Rb2HfI5Br in I4mm, tetragonal
functional: HSE06
calculated E_gap: 2.92 eV